Computed values

With Boltzmann equation in r2SCAN+rVV10, with Zn's mass set to 112.4, we obtain for CdZnTeSe in R3m, #160 (temperature: 300, mass of: Zn, mass: 112.4) an average lattice thermal conductivity at room temperature (BTE, r2SCAN) with the atomic mass of one element changed of 6.91 W/m-K, a r2SCAN Boltzmann-transport lattice thermal conductivity κ_l along the best-conducting direction at room temperature after mass substitution on one element of 7.01 W/m-K, a r2SCAN BTE phonon thermal conductivity κ_ph in the direction of poorest heat conduction at room temperature, with one element assigned a different mass of 6.71 W/m-K, a κ_L,max/κ_L,min at room temperature (r²SCAN, BTE, mass of one element modified) of 1.04, a r2SCAN BTE isotope-pure κ_ph at room temperature, averaged over directions, with one element assigned a different mass of 7.04 W/m-K and a mean relative phonon linewidth at room temperature (BTE, r2SCAN, one element's mass changed) of 2.16 %.

Calculations on Ho2O2S in P-3m1 (temperature: 300, mass of: Ho, mass: 91.2) with Boltzmann equation in r2SCAN+rVV10, with Ho's mass set to 91.2 yield an average lattice thermal conductivity at room temperature (BTE, r2SCAN) with the atomic mass of one element changed of 19.08 W/m-K, a r2SCAN Boltzmann-transport lattice thermal conductivity κ_l along the best-conducting direction at room temperature after mass substitution on one element of 21.22 W/m-K, a r2SCAN BTE phonon thermal conductivity κ_ph in the direction of poorest heat conduction at room temperature, with one element assigned a different mass of 14.81 W/m-K, a κ_L,max/κ_L,min at room temperature (r²SCAN, BTE, mass of one element modified) of 1.43, a r2SCAN BTE isotope-pure κ_ph at room temperature, averaged over directions, with one element assigned a different mass of 19.15 W/m-K and a mean relative phonon linewidth at room temperature (BTE, r2SCAN, one element's mass changed) of 1.00 %.

With Boltzmann equation in r2SCAN+rVV10, with Si's mass set to 72.6, we obtain for chalcopyrite magnesium silicon nitride (temperature: 300, grain: 20, mass of: Si, mass: 72.6) an average lattice thermal conductivity at room temperature (BTE, r2SCAN) with the atomic mass of one element changed of 63.45 W/m-K, a r2SCAN Boltzmann-transport lattice thermal conductivity κ_l along the best-conducting direction at room temperature after mass substitution on one element of 64.31 W/m-K, a r2SCAN BTE phonon thermal conductivity κ_ph in the direction of poorest heat conduction at room temperature, with one element assigned a different mass of 63.02 W/m-K, a κ_L,max/κ_L,min at room temperature (r²SCAN, BTE, mass of one element modified) of 1.02, a r2SCAN BTE isotope-pure κ_ph at room temperature, averaged over directions, with one element assigned a different mass of 67.06 W/m-K and a mean relative phonon linewidth at room temperature (BTE, r2SCAN, one element's mass changed) of 0.44 %.

With Boltzmann equation in r2SCAN, with Ge's mass set to 28.1, we obtain for NaScGe2O6 in C2/c (temperature: 300, mass of: Ge, mass: 28.1) an average lattice thermal conductivity at room temperature (BTE, r2SCAN) with the atomic mass of one element changed of 2.97 W/m-K, a r2SCAN Boltzmann-transport lattice thermal conductivity κ_l along the best-conducting direction at room temperature after mass substitution on one element of 4.09 W/m-K, a r2SCAN BTE phonon thermal conductivity κ_ph in the direction of poorest heat conduction at room temperature, with one element assigned a different mass of 2.34 W/m-K, a κ_L,max/κ_L,min at room temperature (r²SCAN, BTE, mass of one element modified) of 1.75, a r2SCAN BTE isotope-pure κ_ph at room temperature, averaged over directions, with one element assigned a different mass of 2.98 W/m-K and a mean relative phonon linewidth at room temperature (BTE, r2SCAN, one element's mass changed) of 3.40 %.